First-principles data

Within r2SCAN with spin-orbit coupling, by independent particles and with the shift to HSE06's gap, As4BrCl4Ga4Ge2H5 (P3m1) (gap: HSE06, wavelength: 589, thickness: 500) is found to have a polarization anisotropy of the absorption onset with spin-orbit coupling of 2.81 eV, an upper limit of solar power conversion efficiency (PCE) for a 500 nm film with SOC included of 25.2 % and a high-frequency dielectric constant in the independent-particle approximation with spin-orbit coupling of 5.66.